Cs4TiGeCl12 in R-3m by GGA-PBEsol => cell volume V (hexagonal axes) 1594 Å³, number of formula units Z 3
TiNbS3Se in Cm, #8 by rVV10 => volume of the conventional unit cell 245.6 Å³, number of formula units Z 2